DFT results

crystal & symmetry & theory & result \\
\hline
Ag$_2$GaO$_3$ & C2/m & r2SCAN meta-GGA & volume of the unit cell (Z = 4) 295.9 Å³ \\
Au5Ga & Cmmm & r2SCAN meta-GGA & volume of the unit cell (Z = 2) 207.1 Å³ \\
rock-salt SnAs & Fm$\bar{3}$m & DFT (PBEsol) & volume of the unit cell (Z = 4) 187.0 Å³; volume per atom 23.38 Å³ \\
V14PdIr & Pm-3m & HISS & volume of the unit cell 207.2 Å³; number of formula units Z 1 \\
W$_2$AlGaSe$_8$ & Cm & PET-OMat-S+D3(BJ) (machine-learned potential) & volume of the unit cell 502.7 Å³; number of formula units Z 2; volume per atom 20.95 Å³ \\
V$_2$RhSi$_2$ & P4/mbm & optB88-vdW & volume of the unit cell (10 atoms) 134.4 Å³ \\
Zr$_3$GaC & Pm$\bar{3}$m & r2SCAN meta-GGA & volume of the unit cell 91.00 Å³; number of formula units Z 1 \\
WAu$_5$ & Cmmm & PET-OMAD-S (machine-learned potential) & volume of the unit cell 199.8 Å³; number of atoms in the cell 12; volume per atom 16.65 Å³ \\
Ba$_2$CoSi & R3m & r2SCAN meta-GGA & volume of the unit cell (hexagonal axes, 12 atoms) 431.2 Å³ \\
ZrCuAg2 & Pmm2 & r2SCAN meta-GGA & volume of the unit cell (4 atoms) 68.84 Å³ \\
As2S5 & Fdd2 & r2SCAN+rVV10 & volume of the unit cell (Z = 8) 1542 Å³; volume per atom 27.53 Å³ \\
SnPbGe3Si & Cm & r2SCAN meta-GGA & volume of the unit cell 323.5 Å³; number of atoms in the cell 12 \\
orthorhombic CrB & - & DFT (PBE) & volume of the unit cell (8 atoms) 66.80 Å³; volume per atom 8.350 Å³ \\
Cs$_2$TiW$_2$TeO$_{12}$ & C2/m & HSE06 hybrid DFT & volume of the unit cell (36 atoms) 533.2 Å³ \\
AlYO$_3$ & P3m1 & SevenNet-0 (machine-learned potential) & volume of the unit cell (5 atoms) 64.23 Å³; volume per atom 12.85 Å³ \\
ordered PbSe$_{0.5}$Te$_{0.5}$ & I4$_1$/amd & LAK & volume of the unit cell 551.8 Å³; number of atoms in the cell 16 \\